Within r²SCAN, ScHfZnGa in P4mm, tetragonal (remark: doubtful) is found to have an in-plane Drude plasma frequency of 2.325 eV.